According to DFT (r2SCAN), NaAgGa2O4 (I-4) has a field gradient Vzz (O) of 6.18 ×10²¹ V/m², a field gradient's asymmetry (O) of 0.87, a quadrupole coupling size (O) of 3.83 MHz and a highest NQR line (O) of 1.03 MHz.

According to r²SCAN+rVV10, C9H6O (P212121) has a field gradient Vzz (O) of -17.5 ×10²¹ V/m², a field gradient's asymmetry (O) of 0.30, a quadrupole coupling size (O) of 10.8 MHz and a highest NQR line (O) of 3.19 MHz.

At the DFT (r2SCAN) level, Pd2PtRu (P4mm) shows a field gradient Vzz (Ru) of -1.39 ×10²¹ V/m², a field gradient's asymmetry (Ru) of 0.00, a quadrupole coupling size (Ru) of 15.5 MHz and a highest NQR line (Ru) of 4.64 MHz.

According to DFT (r2SCAN), InLaSnY (Amm2) has a field gradient Vzz (La) of -4.36 ×10²¹ V/m², a field gradient's asymmetry (La) of 0.65, a quadrupole coupling size (La) of 21.7 MHz, a highest NQR line (La) of 4.45 MHz, a field gradient Vzz (Y) of -1.33 ×10²¹ V/m² and a field gradient's asymmetry (Y) of 0.30.